Computed values

Formula; Space group; System; Method; Result
Hf3TiCN3; P3m1; -; DFT (PBEsol); "frequency of the lowest Γ-point optical mode (negative values denote imaginary frequencies) 84.41 cm-1; basal-plane resistivity due to electron-phonon scattering at 300 K 35.01 micro-ohm cm; ρc (phonon-limited, 300 K) 13.58 micro-ohm cm; λe-ph 0.425; average distance an electron travels between collisions at 300 K 6.825 nm"
KBa2BiO5; Immm; -0.5% equibiaxial strain in (010); r2SCAN meta-GGA; electron effective mass m* 0.76 m_e